Simulation summary

When type-I clathrate Si (Pm-3n) (at 300 K) is calculated with DFT-r2SCAN, the lattice thermal conductivity κL is 63 W/m·K, the isotopically pure lattice thermal conductivity is 64 W/m·K, the κph with boundary scattering for 100 nm grains is 11 W/m·K, the lattice thermal diffusivity is 43 mm²/s, the CV/V is 1.45 MJ/(m³ K) and the anharmonic linewidth/frequency (heat-capacity-weighted, %) is 0.23. As measured, Si (diamond, Fd-3m) has a thermal conductivity of 1.48 W/(cm K) (300 K).
We ran DFT-r2SCAN on a triclinic Ba₉Nb₁₀O₃₀(010) slab (P1̄) (terminated by O over NbO₂ and, on the other side, terminated by NbO₂ over BaO, NbO₂, BaO, NbO₂, BaO, NbO₂, BaO, NbO₂, BaO, NbO₂, BaO, NbO₂ and BaO) and found that its mean E_surf is 1.35 J/m^2 and its mean direction-averaged surface stress (tensile positive) is -0.5 N/m.
When orthorhombic Ba₂Ni₂SnSbGe₄ (Amm2) (at the lattice parameters of Ba₂Pt₂SnSbGe₄) is calculated with DFT-r2SCAN, the electronic DOS in a window of about ±0.2 eV centered on the Fermi energy is 0.386 states/eV per atom.
We ran DFT-r2SCAN on cubic Co₇NiSi₁₆ (Fm3̄m) and found that its Co 3d orbital occupancy per atom is 8.1, its occupied Co 3d band center relative to the Fermi level is -2.31 eV, its Ni 3d orbital occupancy per atom is 8.9, its occupied Ni 3d band center relative to the Fermi level is -3.21 eV, its Si 3p orbital occupancy per atom is 2.8 and its occupied Si 3p band center relative to the Fermi level is -4.65 eV.
We ran DFT-r2SCAN on monoclinic TiTa₂W₂Mo₄ (C2/m) and found that its heat of formation is -0.1 eV per atom.
We ran DFT-r2SCAN on PbHF3 (P21/m) and found that its calculated minimum vertical band gap in the presence of SOC is 4.87 eV.
When monoclinic LiPb₂BiSe₄ (P2/m) is calculated with r2SCAN+rVV10, the electron mass 2° off the [101] direction is 0.095 m_0, the electron effective mass me* along the b direction is 0.10 m_0 and the electron mass 3° off the [101̄] direction is 0.41 m_0.
When hexagonal SrZnSi (P6₃/mmc) is calculated with DFT-HSE06, the min. optical phonon freq. at Γ (imag. as negative) is 90.04 cm-1.
We ran DFT-r2SCAN on O-doped Ni at 600 K and found that its free energy change per solute atom on segregation from the bulk to grain boundaries is -1.46 eV, its segregation energy at the most favourable site is -1.78 eV and its solute relaxation volume is 12.3 Å3.
We ran DFT-r2SCAN on orthorhombic La₅Si₂Te₂ (Cmce) and found that its elastic shear modulus is 25 GPa and its Young's modulus (Y) is 65 GPa.
When monoclinic Mg(VO)₂(PO₄)₂ (C2/m) (600 K) is calculated with r2SCAN+U, the lattice thermal conductivity κL is 3.9 W/m·K, the isotopically pure lattice thermal conductivity is 3.9 W/m·K, the κph with boundary scattering for 100 nm grains is 3.3 W/m·K, the lattice thermal diffusivity is 1.3 mm²/s, the CV/V is 3.06 MJ/(m³ K) and the anharmonic linewidth/frequency (heat-capacity-weighted, %) is 3.2.
When C-type InP3O9 (Cc) is calculated with DFT-r2SCAN, the hole effective mass at 10 degrees from the crystallographic a direction is 5.3 m_0, the mh* along b is 18 m_0 and the mh at 10° to the (001) plane normal is 19 m_0.
We ran r2SCAN+U on triclinic Ca₂FeWO₆ (P1̄) and found that its principal component of the electric field gradient at the calcium site is -2.81 ×10²¹ V/m², its asymmetry parameter of the electric field gradient at Ca is 0.63, its magnitude of the Ca quadrupole coupling constant is 2.78 MHz, its highest Ca NQR frequency is 0.570 MHz, its principal component of the electric field gradient at the iron site is 15.6 ×10²¹ V/m² and its asymmetry parameter of the electric field gradient at Fe is 0.37.
We ran DFT-r2SCAN on hexagonal CaLaPd₄Ge₂ (P6̄m2) and found that its electronic density of states at the Fermi level N(EF) is 0.55 per eV per atom.
When triclinic Ca₈Cr₃RhV₄O₂₄ (P1̄) is calculated with r2SCAN+U, the atomic volume is 11 Å³ per atom.
When hexagonal BaSrIn₂Sn₂ (P6₃/mmc) is calculated with DFT-r2SCAN, the Sn 5s orbital occupancy per atom is 1.5, the occupied Sn 5s band center relative to the Fermi level is -7.64 eV, the Sn 5p orbital occupancy per atom is 3.3 and the occupied Sn 5p band center relative to the Fermi level is -2.44 eV.
We ran DFT-r2SCAN on tetragonal WPt₉Ga₂ (P4/mmm) and found that its reflectivity (450 nm) is 62 %, its reflectivity (550 nm) is 63 %, its reflectivity (633 nm) is 60 % and its reflectivity (650 nm) is 60 %.
When a neutral Ba vacancy (Vac_Ba) in orthorhombic BaCuV₂O₇ (Pnma) (Ba-rich chemical potentials) is calculated with DFT-r2SCAN, the E_f is 9.9 eV.
When CB electrons in tetragonal Ba₃TiO₅ (I4/mcm) is calculated with r2SCAN with spin–orbit coupling, the highest power factor normalised by the relaxation time at 300 K is 14 ×10¹⁰ W/(m K² s), the highest power factor normalised by the relaxation time at 600 K is 29 ×10¹⁰ W/(m K² s) and the highest power factor normalised by the relaxation time at 900 K is 35 ×10¹⁰ W/(m K² s).
When tetragonal LaZnSi (I4̄m2) is calculated with DFT-r2SCAN, the principal component of the electric field gradient at the zinc site is 4.58 ×10²¹ V/m², the asymmetry parameter of the electric field gradient at Zn is 0.40, the magnitude of the Zn quadrupole coupling constant is 13.5 MHz, the highest Zn NQR frequency is 3.93 MHz, the principal component of the electric field gradient at the silicon site is -2.39 ×10²¹ V/m² and the asymmetry parameter of the electric field gradient at Si is 0.58.
When cubic Nb₆PtSb (Pm3̄) is calculated with DFT-r2SCAN, the heat of formation is -0.3 eV per atom.
We ran r2SCAN+rVV10 on orthorhombic YSc₂Sb (Cmcm) (remark: metallic, and in good metals electrons carry most of the heat) and found that its B/G is 1.59, its longitudinal wave velocity is 5.15 km s⁻¹, its shear-wave speed cs is 3.02 km s⁻¹, its average acoustic velocity is 3.34 km s⁻¹, its TD is 339 K and its minimum lattice thermal conductivity is 0.72 W/m·K.
We ran r2SCAN+U on orthorhombic MgVBO₄ (Cmcm) and found that its B/G is 2.43, its longitudinal wave velocity is 9.06 km s⁻¹, its shear-wave speed cs is 4.67 km s⁻¹, its average acoustic velocity is 5.23 km s⁻¹, its TD is 750 K and its minimum lattice thermal conductivity is 2.4 W/m·K.
We ran r2SCAN with HSE06 band edges on Cd vacancy in Cd3ZnS4 (P-43m) (in the growth that favours it most) (remark: further charges may be stable) and found that its E_form (EF at midgap) is 2.12 eV.